Simulation summary

## Mg4RuPtSi2 in P-6m2
r²SCAN results
ε1 at 633 nm: 2.3
Im(ε) at 633 nm: 10